First-principles data

When Mg2CdBr6 [C2/m] is calculated with PET-OMat-S+D3(BJ) (machine-learned potential), the conventional cell volume is 494.5 Å³ and the number of atoms in the cell is 18. We ran r2SCAN+U on LiCoF4 [I41md, tetragonal] and found that its conventional cell volume (Z = 4) is 252.2 Å³. We ran r²SCAN on Au4In7Cu [P-43m, cubic] and found that its conventional cell volume is 271.8 Å³ and its number of atoms in the cell is 12. When VGa [Cmcm, orthorhombic] is calculated with LDA, the conventional cell volume (8 atoms) is 107.6 Å³. We ran r²SCAN on melilite-type La2Be2GeO7 and found that its conventional cell volume (24 atoms) is 292.8 Å³ and its volume per atom is 12.20 Å³. When ilmenite-type MgSnO3 [R-3, rhombohedral] is calculated with LDA, the conventional cell volume (hexagonal axes, 30 atoms) is 329.4 Å³. We ran WC on In2GaN3 [Immm, orthorhombic] and found that its conventional cell volume (12 atoms) is 141.9 Å³. We ran GGA-PBE on cubic BN and found that its conventional cell volume (Z = 4) is 47.66 Å³ and its volume per atom is 5.957 Å³. When NaO [P63/mmc] is calculated with HSE, the conventional cell volume is 99.68 Å³ and the number of atoms in the cell is 8. When TaNb2V2 [Cm] is calculated with r2SCAN+SOC, the conventional cell volume is 162.0 Å³ and the number of atoms in the cell is 10. When Al3BP3As [Pmm2, orthorhombic] is calculated with GGA-PBEsol, the conventional cell volume (8 atoms) is 147.7 Å³ and the volume per atom is 18.46 Å³. We ran r2SCAN+SOC on MoWB [Cmcm, orthorhombic] and found that its conventional cell volume (Z = 4) is 146.5 Å³. When NbPd6Cd [P4/mmm, tetragonal] is calculated with r²SCAN, the conventional cell volume (Z = 1) is 124.6 Å³. When Ti4CdAu [Pmmn, orthorhombic] is calculated with GAM, the conventional cell volume (12 atoms) is 216.7 Å³. We ran r2SCAN+rVV10 on Ti2SnO6 [P42/mnm, tetragonal] and found that its conventional cell volume is 196.0 Å³, its number of atoms in the cell is 18 and its volume per atom is 10.89 Å³. When Al5P3NSb [R3m] is calculated with SevenNet-0 (machine-learned potential), the conventional cell volume (hexagonal axes) is 596.7 Å³, the number of formula units Z is 3 and the volume per atom is 19.89 Å³. We ran GGA-PBEsol on Nb3W4Mo4 [C2/m, monoclinic] and found that its conventional cell volume (22 atoms) is 351.3 Å³ and its volume per atom is 15.97 Å³. We ran r2SCAN+U+rVV10 on Cs4Mn3Cl10 [I4/mmm] and found that its conventional cell volume (34 atoms) is 965.3 Å³. When GeSiO4 [P2221, orthorhombic] is calculated with r²SCAN, the conventional cell volume is 183.2 Å³ and the number of formula units Z is 2. When Bi2O2Se [I4/mmm, tetragonal] is calculated with GGA-PBEsol, the conventional cell volume is 182.3 Å³ and the number of atoms in the cell is 10. We ran GGA-PBE on TiNbCN [P3m1] and found that its conventional cell volume (Z = 2) is 86.98 Å³. We ran r2SCANh on Ni7FeO8 [Fm-3m, cubic] and found that its conventional cell volume (64 atoms) is 584.3 Å³. When KPdTlAs2 [Cmcm, orthorhombic] is calculated with r2SCAN+rVV10, the conventional cell volume is 537.2 Å³ and the number of atoms in the cell is 20. When CoNi5 [P2/m, monoclinic] is calculated with MACE-MPA-0 (machine-learned potential), the conventional cell volume is 65.68 Å³, the number of atoms in the cell is 6 and the volume per atom is 10.95 Å³. When K2HgTiTe4 [I-42m, tetragonal] is calculated with r2SCAN+rVV10, the conventional cell volume is 523.2 Å³ and the number of atoms in the cell is 16. When ordered Al0.625Ga0.375P0.5As0.5 [P1, triclinic] is calculated with r²SCAN, the conventional cell volume is 279.1 Å³, the number of atoms in the cell is 16 and the volume per atom is 17.44 Å³. We ran mBEEF on ordered PdTe1.75Se0.25 [P3m1, trigonal] and found that its conventional cell volume is 280.2 Å³ and its number of atoms in the cell is 12. We ran PET-OMat-S (machine-learned potential) on Ca4In2Mn2O11 [P4/mmm, tetragonal] (remark: not the ground state) and found that its conventional cell volume is 244.2 Å³, its number of atoms in the cell is 19 and its volume per atom is 12.85 Å³. We ran r²SCAN on ordered Hg0.25Zn0.75Se [P3m1, trigonal] and found that its conventional cell volume is 194.8 Å³, its number of atoms in the cell is 8 and its volume per atom is 24.35 Å³. We ran GGA-PBEsol on CsRbLi4Sb2 [Pmm2, orthorhombic] and found that its conventional cell volume is 239.0 Å³ and its number of formula units Z is 1. We ran GGA-PBE on alpha-MgH2 [P42/mnm, tetragonal] and found that its conventional cell volume is 61.50 Å³ and its number of formula units Z is 2. We ran r2SCAN+D3(BJ) on CaAl2SnO6 [R3, rhombohedral] and found that its conventional cell volume (hexagonal axes) is 305.2 Å³ and its number of atoms in the cell is 30.